First-principles data

Pb2AtBr3 (space group P3m1) / r2SCAN+rVV10 / mean net atomic charge of Pb from Bader analysis: 1.11 e / mean net atomic charge of At from Bader analysis: -0.42 e / mean net atomic charge of Br from Bader analysis: -0.60 e
ScLiO2 (space group R-3m) / HSE06+BSE / E_b^exc of the direct-exciton ground state: 0.602 eV / spectral position of the lowest-energy bright exciton: 4.677 eV / RI at 589 nm (incl. excitons): 1.977
Hf2TiS2Se4 (space group C2/m), sheet, 2 layers / HSE06+D3 / theoretical E_g (direct): 0.973 eV
Pt3Cd2Ge (space group R-3m) / r2SCAN meta-GGA / compression modulus: 163 GPa